Formula	Space group	Case	Functional	Remark	E_surf [J/m^2]
Zr8C4O3	R-3m	(01-12) surface plane	DFT-LDA	-	1.91
silver plumbite	C2/c	(20-1) surface plane, half a plane of PbO2 termination above 2 Ag, PbO2 and 2 Ag	DFT (r2SCAN)	-	0.74
Ba2MgO3	Immm	(112) surface	DFT (r2SCAN)	-	0.42
ThCu5Sn	Pnma	(103) surface plane	r2SCAN+rVV10	-	1.74
D019 MoCo3	P63/mmc	(0001) surface plane, 4.0 Å thick layer	WC	doubtful: it includes the strain energy of another functional's geometry	3.10
YInSn	P3m1	(11-20) surface plane, 9.1 Å thick layer	MACE-MPA-0 (machine-learned potential)	-	0.51
Mg3CdS4	P-43m	(331) surface	DFT (r2SCAN)	-	0.80
BaSc2As2	I4/mmm	(101) surface plane, 4.2 Å thick layer	SCAN+rVV10	doubtful: it includes the strain energy of another functional's geometry	0.92
cobalt distannide	I4/mcm	(101) surface plane, Sn termination above Co	DFT (r2SCAN)	-	0.72
Zr8ZnAl5	Cmmm	(023) surface	DFT (r2SCAN)	-	1.98
GeAs2O7	P-1	(010) surface plane, half a plane of Ge termination above O	DFT (r2SCAN)	-	1.02
PdAu2F8	P21/c	(010) surface plane, F termination above Au	DFT (r2SCAN)	-	0.34